{"compound": "BaFe2C2", "space_group": "I4/mmm", "system": "+3% biaxial strain in the (001) plane, other dimensions held", "method": "HSE06", "electronic DOS in a window of about ±0.2 eV centered on the Fermi energy [states/eV per atom]": 0.190, "strain energy per atom [meV per atom]": 33.70, "average of the two in-plane principal stresses (tension taken as positive) [GPa]": 12.41}